Computed values

Compound & Symmetry & Method & Spin magnetisation [T] \\
\hline
FeNi3Pt4 & I4/mmm & r2SCAN + SOC & 0.84 \\